Simulation summary

Compound, Symmetry, Functional, Result
hexagonal MgB2, -, PBE+U, cell volume V 28.80 Å³; number of formula units Z 1
IrPt2Zn, "P4/mmm, #123", PBEsol, cell volume V (4 atoms) 57.30 Å³
Ti2MoFe6, P3m1, r2SCAN, cell volume V (36 atoms) 474.1 Å³; volume per atom 13.17 Å³
γ-Ge3N4, "Fd-3m, #227", MACE-MPA-0 (machine-learned potential), cell volume V (Z = 8) 576.4 Å³
LaTi2Zn, "P4/mmm, #123", PBEsol, cell volume V (4 atoms) 77.01 Å³; volume per atom 19.25 Å³
EuAg3Au2, "Cmmm, #65", MACE-MPA-0 (machine-learned potential), cell volume V (Z = 2) 262.2 Å³; volume per atom 21.85 Å³
In2SeMoO8, "Cmmm, #65", SOGGA11, cell volume V 305.1 Å³; number of atoms in the cell 24
ZrNbAl2, "Pnma, #62", r2SCAN, cell volume V (Z = 4) 294.4 Å³; volume per atom 18.40 Å³
LaCd2, Fd-3m, r2SCAN+SOC, cell volume V (Z = 8) 624.3 Å³; volume per atom 26.01 Å³
Ag3VO4, "C2/c, #15", r2SCAN, cell volume V 462.4 Å³; number of formula units Z 4
Li2GeO3, Cmc21, MS2, cell volume V (24 atoms) 253.2 Å³; volume per atom 10.55 Å³
KCuZrS3, "Cmcm, #63", r2SCAN+rVV10, cell volume V 506.9 Å³; number of atoms in the cell 24
Li2ZnGeS4, "Pc, #7", HSE06, cell volume V (16 atoms) 323.5 Å³; volume per atom 20.22 Å³
AgZn2, P63/mmc, vdW-DF2, cell volume V 195.5 Å³; number of formula units Z 4; volume per atom 16.30 Å³
PdNb2Te4Se2, Cm, r2SCAN+rVV10, cell volume V 460.2 Å³; number of formula units Z 2
Y3GaO, "Cmcm, #63", r2SCAN, cell volume V 421.8 Å³; number of formula units Z 4